Calculated properties

r²SCAN predicts that HfZr₂Ir (I4̄2m) has a formation energy per atom of -0.6 eV/atom.
r²SCAN predicts that Cd4Be3Si3O12Te (P-43n) (remark: signs depend on the cell's orientation) has an ionic contribution to the electro-optic coefficient r41 of 1.55 pm/V.
r²SCAN + SOC predicts that YbZn₂As₂ (P3̄m1) (remark: The undoped crystal's own electrons and holes change the coefficient by 10 μV/K or more up to 10²¹ per cm³ at 300 K, up to 10²¹ at 600 K and up to 10²¹ at 900 K, and the second set's often at heavier doping and lower temperature too. Those values, of which some even have their sign reversed, hang on the overlap, and on giving electrons and holes the same relaxation time. r2SCAN can close a real gap. HSE06 gives these bands a gap of 0.55 eV; The holes are so heavy that they may hop rather than move in bands, which the calculation assumes) has a Seebeck coefficient α at 300 K without doping of -50 uV/K, a Seebeck coefficient α at 600 K without doping of -73 uV/K and a Seebeck coefficient α at 900 K without doping of -82 uV/K.
r²SCAN+U predicts that CsFeScF6 (C2) has an E_above_hull of 33 meV per atom and a density of 3.35 g/cm^3.
r²SCAN+rVV10 gives TlAgTiTe3 (P21/m) a Tl 6s orbital occupancy per atom of 1.9, a centre of gravity of the occupied Tl 6s states with respect to the top of the valence band of -5.43 eV, a Tl 6p orbital occupancy per atom of 1.1, an Ag 4d orbital occupancy per atom of 9.8, a centre of gravity of the occupied Ag 4d states with respect to the top of the valence band of -4.97 eV and a Ti 3d orbital occupancy per atom of 2.8.
r²SCAN predicts that ScFeSi (Pnma) has a bulk elastic modulus of 111 GPa.
r²SCAN+rVV10 and r²SCAN predicts that ordered GeSe₁.₅S₀.₅ (Cm) has an electron polaron coupling constant α of 0.543, an Eb (electron polaron) of 19 meV, an electron polaron effective mass of 0.56 m_e, a hole Fröhlich coupling constant of 0.961, a binding energy of the hole polaron of 34 meV and a hole polaron effective mass of 1.9 m_e.
r²SCAN predicts that SrHfSnS₅ (Imma) has a cell volume per atom of 23 Å3/atom.
r²SCAN gives Hf3N4 (C2/m) a Hf rms displacement from equilibrium along a, ⟨u_a²⟩^(1/2), at 298 K of 0.058 Å, a root-mean-square displacement of hafnium atoms along b at 298 K of 0.055 Å, a u_rms of Hf along c at 298 K of 0.055 Å, a N rms displacement from equilibrium along a, ⟨u_a²⟩^(1/2), at 298 K of 0.064 Å, a root-mean-square displacement of nitrogen atoms along b at 298 K of 0.060 Å and a u_rms of N along c at 298 K of 0.062 Å.
r²SCAN+rVV10 gives C18H8BrCl2F3N4 (P-1) a formation energy per atom of -0.1 eV/atom.
r²SCAN gives the (001) face of Nb₅Pd₄P₄ (I4/m) (terminated by Nb₅Pd₄P₄ over Nb₅Pd₄P₄) a surface energy γ of 2.1 J m⁻².
r²SCAN gives MoPt₂ (Immm) a bulk resistivity times mean free path along the axis where the product is largest of 15.2 ×10⁻¹⁶ Ω m².